Computed values

a P6_3/mmc Zn(0001)/R-3m TlBiTe2(0001) stack was studied in r2SCAN+rVV10, where its shortest distance across the interface equals 2.83 angstrom and its interfacial dipole shift equals 0.42 eV.
Within r2SCAN+rVV10, Fm-3m VN(100) on R-3m LiCoO2(10-14) is found to have a shortest distance across the interface of 1.94 angstrom and an interfacial dipole shift of 0.46 eV.
Within r2SCAN+rVV10, a P4/mmm FePt(001)/Fd-3m MgAl2O4(110) stack is found to have a shortest distance across the interface of 2.01 angstrom and an interfacial dipole shift of 1.08 eV.
Within r2SCAN+rVV10, a Pnma ZrGe(110)/I-42d MgSiAs2(110) stack is found to have a shortest distance across the interface of 2.44 angstrom and an interfacial dipole shift of -0.69 eV.
Within r2SCAN+rVV10, an I4/mcm W5Si3(110)/Pbcm CaNb2O4(011) stack is found to have a shortest distance across the interface of 1.93 angstrom and an interfacial dipole shift of 1.46 eV.
Within r2SCAN+rVV10, P21/c Co2Al9(101) on P-3m1 Ge2As2Te5(0001) is found to have a shortest distance across the interface of 2.34 angstrom and an interfacial dipole shift of -0.247 eV.
Within r2SCAN+rVV10, an Im-3m W(100)/P-1 HfZrO4(001) [baddeleyite (001)] stack is found to have a shortest distance across the interface of 1.90 angstrom and an interfacial dipole shift of -0.256 eV.
Im-3m Ta(110) on P63mc BeO(11-20) was studied in r2SCAN+rVV10, where its shortest distance across the interface equals 2.21 angstrom and its interfacial dipole shift equals 1.49 eV.
Within r2SCAN+rVV10, an I4/mmm MoSi2(101)/C2/m Ga2O3(100) stack is found to have a shortest distance across the interface of 1.75 angstrom and an interfacial dipole shift of 0.991 eV.
Within r2SCAN+rVV10, a Pm-3m NdCd(100)/Pbcn Rh2O3(100) stack is found to have a shortest distance across the interface of 2.21 angstrom and an interfacial dipole shift of -1.32 eV.
Within r2SCAN+rVV10, a Pm-3m TmAu(110)/P3_121 GaAsO4(01-12) stack is found to have a shortest distance across the interface of 2.05 angstrom.
a Fm-3m Rh2P(111)/R-3m Ba3Nb2O8(0001) stack was studied in r2SCAN+rVV10, where its shortest distance across the interface equals 2.20 angstrom and its interfacial dipole shift equals 2.41 eV.
Within r2SCAN+rVV10, a Pm-3m LaZn(110)/F-43m BP(110) stack is found to have a shortest distance across the interface of 2.26 angstrom and an interfacial dipole shift of -2.36 eV.
a P6/mmm MgB2(10-11)/P4_2/mnm TiO2(100) stack was studied in r2SCAN+rVV10, where its shortest distance across the interface equals 1.42 angstrom and its interfacial dipole shift equals -1.84 eV.
Within r2SCAN+rVV10, a P6_3/mcm Zr5Si3(10-10)/P6_3/mmc WS2(0001) stack is found to have a shortest distance across the interface of 2.56 angstrom and an interfacial dipole shift of -0.83 eV.
Within r2SCAN+rVV10, a Fm-3m Ca(111)/P3_221 CaIr2P2(0001) stack is found to have a shortest distance across the interface of 2.64 angstrom and an interfacial dipole shift of -1.07 eV.
a P6_3/mmc Cr2AlC(0001)/P6_3/mmc MnAs(10-10) stack was studied in r2SCAN+rVV10, where its shortest distance across the interface equals 2.34 angstrom.
Within r2SCAN+rVV10, P21/m Ir4Si5(100) on P4/ncc Sr3SiO5(101) is found to have a shortest distance across the interface of 1.66 angstrom and an interfacial dipole shift of 2.41 eV.
Within r2SCAN+rVV10, a Fm-3m Au(111)/P31c Si3N4(10-10) stack is found to have a shortest distance across the interface of 2.05 angstrom and an interfacial dipole shift of -0.00109 eV.
Within r2SCAN+rVV10, Fd-3m ZrW2(110) on Fd-3m Ca2Nb2O7(110) is found to have a shortest distance across the interface of 1.86 angstrom and an interfacial dipole shift of 0.63 eV.
a P-3m1 Sc2C(0001)/C2/m Ga4GeO8(20-1) stack was studied in r2SCAN+rVV10, where its shortest distance across the interface equals 2.04 angstrom and its interfacial dipole shift equals -1.82 eV.
P3221 SiO2(10-10) on Cmc21 Gd3GaO6(110) was studied in r2SCAN+rVV10, where its shortest distance across the interface equals 1.61 angstrom.
Within r2SCAN+rVV10, a P4_2/mnm FeF2(110)/Pn-3m SiC2N4(100) stack is found to have a shortest distance across the interface of 1.63 angstrom and an interfacial dipole shift of -1.18 eV.
Within r2SCAN+rVV10, P63/mcm Zr5Al3C(10-10) on P21/c Ca3WO6(010) is found to have a shortest distance across the interface of 1.76 angstrom and an interfacial dipole shift of 1.27 eV.
Within r2SCAN+rVV10, P42/mnm MoO2(101) on P42/mnm SnO2(101) is found to have a shortest distance across the interface of 2.04 angstrom and an interfacial dipole shift of -2.10 eV.
Within r2SCAN+rVV10, an I4/m Ti5Te4(110)/P2/c InTaO4(010) stack is found to have a shortest distance across the interface of 2.01 angstrom and an interfacial dipole shift of -0.06 eV.
a Pm-3n Mo3Ga(110)/Pbam PbZrO3(100) stack was studied in r2SCAN+rVV10, where its shortest distance across the interface equals 1.95 angstrom and its interfacial dipole shift equals 0.97 eV.
a Fm-3m Ir(111)/F-43m BeS(111)A stack, fit 3 was studied in r2SCAN+rVV10, where its shortest distance across the interface equals 2.20 angstrom.
a Pm-3m NdZn(110)/P-6m2 InSe(0001) stack was studied in r2SCAN+rVV10, where its shortest distance across the interface equals 2.44 angstrom and its interfacial dipole shift equals -1.97 eV.
a Pm-3m YB6(111)/Fd-3m ZnGa2O4(111) stack was studied in r2SCAN+rVV10, where its shortest distance across the interface equals 1.57 angstrom and its interfacial dipole shift equals 2.56 eV.
F-43m BN(100) on R-3m BaSiF6(10-10) was studied in r2SCAN+rVV10, where its shortest distance across the interface equals 2.66 angstrom.
a Cmcm CaAg(010)/Pmc2_1 AlGaN2(110) [wurtzite (10-10)] stack was studied in r2SCAN+rVV10, where its shortest distance across the interface equals 2.36 angstrom and its interfacial dipole shift equals -1.32 eV.